Within r2SCAN with independent particles and HSE06's gap, at long wavelengths, triclinic Al7Ga5Cu12S24 (No. 1) (gap: HSE06, wavelength: 589, thickness: 500) is found to have a zero-frequency IPA refractive index n(0) of 2.44 and an independent-particle birefringence Δn in the long-wavelength limit of 0.032.
orthorhombic Al2CaSe2S2 (No. 66) (gap: HSE06, wavelength: 589, thickness: 500) was studied in r2SCAN with independent particles and HSE06's gap, at long wavelengths, where its zero-frequency IPA refractive index n(0) equals 2.23 and its independent-particle birefringence Δn in the long-wavelength limit equals 0.118.
Sr2Cu2ZrSe5 (C2/m) (gap: HSE06, wavelength: 589, thickness: 500) was studied in r2SCAN with independent particles and HSE06's gap, at long wavelengths, where its zero-frequency IPA refractive index n(0) equals 2.954 and its independent-particle birefringence Δn in the long-wavelength limit equals 0.379.